DFT results

## AgBi5Se8 (F-43m, No. 216)
r²SCAN and r²SCAN+rVV10 results
total (electronic + ionic) dielectric constant: 25

## CoPTe (P213, No. 198), temperature: 600, bands: hse06, doping: 21
Boltzmann transport at a constant relaxation time (r²SCAN's bands fitted to HSE06's, with spin-orbit coupling) results
thermoelectric power for 10²¹ holes/cm³ at 600 K assuming a constant relaxation time: 112 uV/K
conductivity effective mass m*_c at 600 K for a hole concentration of 10²¹ cm⁻³: 0.43 m_0
Fermi surface complexity factor at a hole concentration of 10²¹ cm⁻³ and 600 K: 10.4
p-type power factor maximised over carrier concentration at 600 K for a 10 fs scattering time: 83.4 μW/(cm K²)
p-type PF_max (best axis, 600 K, τ = 10 fs): 83.4 μW/(cm K²)
peak σS² along the most favourable axis relative to σS² along the least favourable axis at equal p-type doping (600 K): 1.0